Computed values

With DFT (r2SCAN), we obtain for SmBO3 (space group P-1) a rms displacement at 298 K (Sm, a) of 0.066 Å, a rms displacement at 298 K (Sm, b) of 0.066 Å, a rms displacement at 298 K (Sm, c) of 0.063 Å, a rms displacement at 298 K (B, a) of 0.073 Å, a rms displacement at 298 K (B, b) of 0.073 Å and a rms displacement at 298 K (B, c) of 0.071 Å.
Calculations on Y2MnCrO6 (space group P2_1/c, #14) with r2SCAN+U yield a rms displacement at 298 K (Y, a) of 0.068 Å, a rms displacement at 298 K (Y, b) of 0.066 Å, a rms displacement at 298 K (Y, c) of 0.061 Å, a rms displacement at 298 K (Mn, a) of 0.058 Å, a rms displacement at 298 K (Mn, b) of 0.057 Å and a rms displacement at 298 K (Mn, c) of 0.061 Å.
With r2SCAN+U, we obtain for BiNi2InO6 (space group R3, #146) a rms displacement at 298 K (Bi, c) of 0.060 Å, a rms displacement at 298 K (Bi, perpendicular to c) of 0.056 Å, a rms displacement at 298 K (Ni, c) of 0.069 Å, a rms displacement at 298 K (Ni, perpendicular to c) of 0.064 Å, a rms displacement at 298 K (In, c) of 0.069 Å and a rms displacement at 298 K (In, perpendicular to c) of 0.062 Å.
With DFT (r2SCAN), we obtain for Ca2CuZn2As3 (space group P63/mmc) a rms displacement at 298 K (As, c) of 0.094 Å and a rms displacement at 298 K (As, perpendicular to c) of 0.083 Å.